Calculated properties

With r2SCAN+rVV10, we obtain for monoclinic TaTe3 (#11) a cell volume (Z = 4) of 441.3 Å³.